First-principles data

We ran r2SCAN meta-GGA on Y2SbO2 (I4/mmm, #139) and found that its volume of the unit cell (Z = 2) is 196.2 Å³. We ran r2SCAN meta-GGA on NbTaHfC3 (C2/m, #12) and found that its volume of the unit cell is 277.4 Å³ and its number of formula units Z is 4. When Al2Pt2La (I4/mmm, #139) is calculated with DFT (PBEsol), the volume of the unit cell (Z = 2) is 193.1 Å³. We ran r2SCAN+U on MnBO3 (C2/c, #15) and found that its volume of the unit cell is 183.0 Å³ and its number of formula units Z is 4. When MoBaF6 (Fm-3m, #225) is calculated with r2SCAN+U, the volume of the unit cell (Z = 4) is 757.8 Å³ and the volume per atom is 23.68 Å³. We ran DFT (PBEsol) on Al9Fe6Ge (P4mm, #99) and found that its volume of the unit cell is 195.5 Å³ and its number of formula units Z is 1. We ran MACE-MPA-0 (machine-learned potential) on AuSr2As (R-3m, #166) and found that its volume of the unit cell (hexagonal axes, 12 atoms) is 393.3 Å³. We ran r2SCAN+rVV10 on LiMoO6As (Pna2_1, #33) and found that its volume of the unit cell (36 atoms) is 403.2 Å³ and its volume per atom is 11.20 Å³.